Calculated properties

We ran PBEsol on HSE06 bands + SOC on holes in cubic Cd<sub>3</sub>ZnTe<sub>4</sub> in P-43m and found that its m*<sub>DOS</sub> (all valleys, 300 K) is 0.83 m0, its effective density of states (300 K) is 1.9 ×10¹⁹ per cm³, its modelled thermopower at 300 K for a carrier density of 1 × 10¹⁸ cm⁻³ is 450 uV/K, its modeled maximum power factor at 300 K is 14 μW/(cm K²), its optical permittivity ε<sub>opt</sub> is 7.20 and its total dielectric constant (electronic + ionic) is 10.1.
We ran PBEsol on HSE06 bands on electrons in MgS in F-43m and found that its m*<sub>DOS</sub> (all valleys, 300 K) is 0.27 m0, its effective density of states (300 K) is 0.35 ×10¹⁹ per cm³, its modelled thermopower at 300 K for a carrier density of 1 × 10¹⁸ cm⁻³ is -280 uV/K, its modeled maximum power factor at 300 K is 3.4 μW/(cm K²), its optical permittivity ε<sub>opt</sub> is 3.70 and its total dielectric constant (electronic + ionic) is 6.3.
When CB electrons in cubic Cd<sub>4</sub>TeSe<sub>3</sub> in P-43m is calculated with PBEsol on HSE06 bands, the m*<sub>DOS</sub> (all valleys, 300 K) is 0.11 m0, the effective density of states (300 K) is 0.091 ×10¹⁹ per cm³, the modelled thermopower at 300 K for a carrier density of 1 × 10¹⁸ cm⁻³ is -200 uV/K, the modeled maximum power factor at 300 K is 7.2 μW/(cm K²), the optical permittivity ε<sub>opt</sub> is 6.40 and the total dielectric constant (electronic + ionic) is 9.8.